Simulation summary

- (100) CsCl-type YAu surface, terminated by half a plane of Au over Y: DFT-r2SCAN surface formation energy 1.25 J m⁻²